Calculated properties

1. Ni$_3$AuS [Pm-3m]: r2SCAN cell volume V (5 atoms) 69.13 Å³
2. SrCuGe$_3$ [I4mm]: r2SCAN cell volume V 199.6 Å³, number of atoms in the cell 10
3. InGa$_4$Sb$_5$ [Imm2]: PBEsol cell volume V 592.6 Å³, number of formula units Z 2
4. YOBr [P4/nmm]: r2SCAN cell volume V 126.6 Å³, number of formula units Z 2, volume per atom 21.10 Å³
5. BaCa2F6 [P-3m1]: HSE06 cell volume V 141.3 Å³, number of atoms in the cell 9
6. Cd$_2$HgZnS$_4$ [P3m1]: PBE+D3(BJ) cell volume V 193.1 Å³, number of atoms in the cell 8, volume per atom 24.14 Å³
7. AgHg$_2$InSe$_4$ [I-42m]: r2SCAN cell volume V (Z = 2) 461.0 Å³, volume per atom 28.81 Å³
8. ZnAl$_2$P$_2$I$_2$ [C2]: MACE-MPA-0 (machine-learned potential) cell volume V (14 atoms) 414.4 Å³
9. Cu$_6$TiTaS$_8$ [P-4m2]: r2SCAN cell volume V 329.1 Å³, number of formula units Z 1
10. Ba2SrCu3As3 [R32]: PET-MAD-S 1.6 (machine-learned potential) cell volume V (hexagonal axes) 657.5 Å³, number of formula units Z 3
11. Nd3Ni2TaO9 [P21/c]: r2SCAN+U cell volume V (60 atoms) 737.4 Å³, volume per atom 12.29 Å³
12. Tl3Cu3Nb2S8 [C2]: r2SCAN+rVV10 cell volume V 759.0 Å³, number of atoms in the cell 32, volume per atom 23.72 Å³
13. V$_{12}$WN$_3$ [P-1]: r2SCAN cell volume V 191.7 Å³, number of formula units Z 1
14. As2O3 [R3m]: HSE06+D3 cell volume V (hexagonal axes, 15 atoms) 265.1 Å³, volume per atom 17.67 Å³
15. CePtSb [P6$_3$mc]: PBE cell volume V (6 atoms) 147.1 Å³
16. Ga$_3$AlBAs$_5$ [Imm2]: MACE-MPA-0+D3(BJ) (machine-learned potential) cell volume V 418.4 Å³, number of atoms in the cell 20, volume per atom 20.92 Å³